Calculated properties

compound & space group & method & result \\
\hline
iron rhodium boride (FeRh$_{12}$B$_{6}$) & Im$\bar{3}$, #204 & DFT-r2SCAN & highest nuclear quadrupole resonance frequency of boron 0.214 MHz \\
Li-Ba-Cd compound Li$_{2}$Ba$_{2}$Cd & Immm, #71 & DFT-r2SCAN & highest nuclear quadrupole resonance frequency of barium 6.48 MHz; principal component of the electric field gradient at the cadmium site -7.66 ×10²¹ V/m² \\